Simulation summary

LiNCO [R3m, rhombohedral] | r²SCAN | cell volume V (hexagonal axes) 129.2 Å³ | number of formula units Z 3
La4PTe3 [R-3m, rhombohedral] | r²SCAN | cell volume V (hexagonal axes) 780.7 Å³ | number of formula units Z 3 | volume per atom 32.53 Å³
TaAu [P4/nmm] | MACE-MPA-0 (machine-learned potential) | cell volume V 70.54 Å³ | number of atoms in the cell 4
Ca2LaZn6 [P6/mmm, hexagonal] | r²SCAN | cell volume V (Z = 1) 199.4 Å³
PbCd3Se2TeS [Fmm2, orthorhombic] | GGA-PBEsol | cell volume V (Z = 8) 1985 Å³
BiSbS3 [C2] | PBE+D3(BJ) (remark: doubtful: it relaxed to a cell whose proportions differ from the given one's by over 8%) | cell volume V (Z = 4) 485.6 Å³
VSn2Pt2S10 [P-3m1, trigonal] | MACE-MPA-0+D3(BJ) (machine-learned potential) | cell volume V (15 atoms) 297.2 Å³ | volume per atom 19.81 Å³
Fe2SN3 [Pm] | r²SCAN (remark: doubtful: the cell isn't fully relaxed) | cell volume V (6 atoms) 55.01 Å³
Cu3GaN [Pm-3m, cubic] | GGA-PBEsol | cell volume V (5 atoms) 60.05 Å³ | volume per atom 12.01 Å³
TiIrCu2 [P4/mmm, tetragonal] | GGA-PBEsol | cell volume V 51.88 Å³ | number of atoms in the cell 4
LiZnAsO4 [I-4] | r²SCAN | cell volume V (14 atoms) 179.7 Å³
In2AlNAs2 [Cm, monoclinic] | PET-OMAD-S (machine-learned potential) | cell volume V 256.2 Å³ | number of formula units Z 2